Computed values

With r2SCAN meta-GGA, we obtain for cubic Ga1 Mo4 Se8 (space group F$\bar{4}$3m) (remark: the magnetic order is undecided) a maximum on-site magnetic moment of 0.20 Bohr magnetons, a magnetisation μ$_{0M}$ of 0.04 T and a ferromagnetic stabilization energy relative to the lowest competing magnetic order of 1 meV per magnetic atom.

With r2SCAN+U, we obtain for Mg2CoWO6 (space group C2/m) a maximum on-site magnetic moment of 2.61 Bohr magnetons, a magnetisation μ$_{0M}$ of 0.00 T and a ferromagnetic stabilization energy relative to the lowest competing magnetic order of -13 meV per magnetic atom.

Calculations on triclinic Al7 Mg1 Mo8 O24 (space group P1) with r2SCAN+U (remark: the magnetic order is undecided) yield a maximum on-site magnetic moment of 1.76 Bohr magnetons, a magnetisation μ$_{0M}$ of 0.02 T and a ferromagnetic stabilization energy relative to the lowest competing magnetic order of -55 meV per magnetic atom.

With r2SCAN meta-GGA, we obtain for triclinic Ba1 Co1 Ga1 N2 (space group P1) (remark: the magnetic order is undecided) a maximum on-site magnetic moment of 1.69 Bohr magnetons, a magnetisation μ$_{0M}$ of 0.00 T, a modulus of the electron spin polarization P(E$_F$) of 63 % and a ferromagnetic stabilization energy relative to the lowest competing magnetic order of -6 meV per magnetic atom.

Calculations on tetragonal Ca1 Cu1 F4 (space group I4/mcm) with r2SCAN+U yield a maximum on-site magnetic moment of 0.79 Bohr magnetons, a magnetisation μ$_{0M}$ of 0.00 T and a ferromagnetic stabilization energy relative to the lowest competing magnetic order of -1 meV per magnetic atom.

With r2SCAN meta-GGA, we obtain for Ag2RhHfO5 (space group P1) (remark: the magnetic order is undecided) a maximum on-site magnetic moment of 0.43 Bohr magnetons, a magnetisation μ$_{0M}$ of 0.08 T, a modulus of the electron spin polarization P(E$_F$) of 3 % and a ferromagnetic stabilization energy relative to the lowest competing magnetic order of 0.0 meV per magnetic atom.

With r2SCAN meta-GGA, we obtain for hexagonal Cr1 O2 Rb1 (space group P6$_3$/mmc) a maximum on-site magnetic moment of 2.49 Bohr magnetons, a magnetisation μ$_{0M}$ of 0.00 T and a ferromagnetic stabilization energy relative to the lowest competing magnetic order of -0.7 meV per magnetic atom.

Calculations on tetragonal Co1 Ge1 Pr1 (space group P4/nmm) with r2SCAN meta-GGA (remark: 4f moments left out) yield a maximum on-site magnetic moment of 1.51 Bohr magnetons, a magnetisation μ$_{0M}$ of 0.00 T, a modulus of the electron spin polarization P(E$_F$) of 0.00 % and a ferromagnetic stabilization energy relative to the lowest competing magnetic order of -37 meV per magnetic atom.